We ran DFT (r2SCAN) on Mn2Si (space group P-62m) and found that its theoretical band gap is 0.0 eV.
We ran hybrid DFT (HSE06) on Cs2NiAuO4 (space group No. 43) and found that its theoretical band gap is 2.5 eV.